First-principles data

CaSc₂Ni in Pmc2₁ by r²SCAN -> magnetic moment 0.01 Bohr magnetons per atom
Pd5SnSe2 in I4/mmm by optB88-vdW -> electronic density of states near the Fermi level (within about 0.2 eV) 0.419 states/eV per atom
Rb₂Li₂HfO₄ in C2/m by r²SCAN -> electron effective mass along b 0.44 mₑ, effective mass of electrons along the crystallographic c axis 0.82 mₑ, me* (⊥ bc) 7.0 mₑ
Y₇Ru₂Bi₂ in Imm2 by r²SCAN -> zz component of the Ru electric-field-gradient tensor in its principal axis system -6.53 ×10²¹ V/m², electric field gradient asymmetry η at the ruthenium nucleus 0.67, Ru quadrupolar coupling constant CQ (absolute value) 72.7 MHz, highest ν_NQR(Ru) 20.3 MHz
Ho₂Mo₂C₃ in C2/m, p-type conduction by r2SCAN + SOC (remark: The undoped crystal's own electrons and holes change the coefficient by 10 μV/K or more up to 10²¹ per cm³ at 300 K, up to 10²¹ at 600 K and up to 10²¹ at 900 K, and the second set's often at heavier doping and lower temperature too. Those values, of which some even have their sign reversed, hang on the overlap, and on giving electrons and holes the same relaxation time. r2SCAN can close a real gap) -> S (900 K, doping 1e+18 cm⁻³) -15 μV K⁻¹, S (900 K, doping 1e+19 cm⁻³) -15 μV K⁻¹, S (900 K, doping 1e+20 cm⁻³) -15 μV K⁻¹, S (900 K, doping 1e+21 cm⁻³) -9 μV K⁻¹
a-NbO (atomic ratio Nb:O = 28.6:71.4), silver at the niobium position (Ag_Nb), mean over sites by HSE (remark: this method failed its lab check; a learned potential made the glass; only 3 of 6 sites gave a value) -> effective Hubbard U in charge state -3 0.46 eV
CaIrPd in Imma by r²SCAN (remark: metallic, and in good metals electrons carry most of the heat) -> electron thermal conductivity ke at room temperature (WF law) 45 W/m·K, ratio of bulk to shear moduli (K/G) 2.29, vl 4.65 km s⁻¹, transverse sound velocity 2.44 km s⁻¹, Debye sound velocity vD 2.73 km s⁻¹, θD 309 K, amorphous limit of the lattice thermal conductivity 0.77 W/m·K
Ra4YMn3O12 in R-3m by r2SCAN+U -> Mn-projected spin moment magnitude from a calculation with spin-orbit coupling 2.49 Bohr magnetons, spin contribution to the total magnetic moment with SOC 8.02 μB per formula unit
MgZn₃Se₂STe in Pm by r²SCAN -> mh* (harmonic average over directions) 0.305 mₑ, highest Γ-point phonon frequency of the simulation cell 312.6 cm⁻¹, E_mix (ref. MgZn₃Se₃Te and MgZn₃S₃Te, both Amm2) 8.273 meV per atom
Te₂Se, 2D slab, two layers, parallel, Te over Te by HSE06+D3 (remark: doubtful: a label or description may not fit the structure that was computed) -> calculated lowest direct band-gap energy E_dir 1.047 eV, interlayer binding energy of the bilayer 0.239 J m⁻²
La₂NiPtP₂ in P6̄m2 by r²SCAN -> average Bader volume per La atom 20.7 Å³, average Bader volume per Ni atom 16.0 Å³, average Bader volume per Pt atom 22.8 Å³, average Bader volume per P atom 20.8 Å³
BaCaAg₂As₂ in P3̄m1, +0.75% uniaxial strain along [11-20] by GGA-PBEsol -> strain energy Es 0.377 meV per atom, uniaxial stress (+ tensile, − compressive) 0.748 GPa
VSbSe₄ in C2/m by r2SCAN+rVV10 shifted to the HSE06 gap -> refractive index extrapolated to infinite wavelength 4.34, high-frequency relative permittivity 18.9, refractive index at a wavelength of 589 nm 2.47, optical birefringence (λ → ∞) 1.401, Δn(589 nm) 1.027, lowest photon energy with direct absorption coefficient α_dir ≥ 1 μm⁻¹ 0.65 eV
BaZrN₂ in P4/nmm, at 600 K by r²SCAN -> upper cut-off frequency enclosing 50% of the integrated spectral thermal conductivity κ(ω) 97 cm⁻¹, upper cut-off frequency enclosing 90% of the integrated spectral thermal conductivity κ(ω) 504 cm⁻¹
calcium orthotellurate (Ca₃TeO₆) in R3̄ by r²SCAN -> high-frequency edge of the phonon DOS 725 cm⁻¹, zone-center wavenumber νLO of the highest longitudinal mode 725 cm⁻¹, phonon band centre 357 cm⁻¹, Debye characteristic temperature from the first moment of the phonon spectrum 684 K, maximum phonon gap 68 cm⁻¹, energy of zero-point lattice vibrations 66.3 meV per atom
Co₀.₅Fe₁.₅B in I4/mcm, random solid solution by r²SCAN -> volume per atom 9.0 A^3/atom
R-phase NiTi in P3̄, +2.25% shear strain between [0001] and [1-100] by r²SCAN -> avg. NN distance rNN 2.463 Å, minimum first-shell distance around Ti 2.388 Å, maximum first-shell Ti–neighbour separation r_max 3.247 Å
bismuth disulfide (BiS₂) in C2/m, arsenic at the sulfur position (As_S), site 4i at 0.42 0 0.47, in the growth that favours it most by r2SCAN+rVV10 with HSE06 band edges -> formation energy at the VBM for charge state +3 -0.10 eV, formation energy at the VBM for charge state +2 0.54 eV, formation energy at the VBM for charge state +1 0.85 eV, formation energy at the VBM for charge state 0 1.54 eV, formation energy at the VBM for charge state -1 1.91 eV
(C₄H₁₀O₂N)Cl·H₂O in P1 by r2SCAN+rVV10 -> zz component of the N electric-field-gradient tensor in its principal axis system 2.38 ×10²¹ V/m², electric field gradient asymmetry η at the nitrogen nucleus 0.39, N quadrupolar coupling constant CQ (absolute value) 1.18 MHz, highest ν_NQR(N) 0.998 MHz, zz component of the Cl electric-field-gradient tensor in its principal axis system -2.77 ×10²¹ V/m², electric field gradient asymmetry η at the chlorine nucleus 0.62
NaAlP2Se6 in C2, sheet, 3 layers by HSE06+D3 -> avg. NN distance rNN 2.310 Å, thickness t measured between outermost atomic centres 17.24 Å, mean interlayer spacing ⟨d⟩ 6.903 Å
perovskite erbium chromite by r2SCAN+U -> enthalpy of formation -3.27 eV/atom
Ag₂WSe₄ in I4̄2m by r2SCAN+rVV10 and r2SCAN -> strongest IR peak position 279 cm⁻¹, band strength A of the most intense IR absorption 208 km/mol, total infrared intensity 308 km/mol, highest infrared-active longitudinal optical mode frequency 294 cm⁻¹
thallium cobalt trichloride (TlCoCl₃) in P6₃/mmc, neutral cobalt vacancy (V_Co), 30-atom cell by r²SCAN -> average displacement of first-nearest-neighbor atoms away from the defect site 0.195 Å, maximum host-atom displacement 0.230 Å
ordered Sb₂Se₁.₅S₁.₅ in Pmc2₁, interstitial nitrogen (Nᵢ) by r2SCAN+rVV10, against HSE06's band edges -> donor CTL below the CB minimum 1.04 eV, acceptor ionization energy 0.45 eV, depth of the deepest CTL from the closest band edge 0.45 eV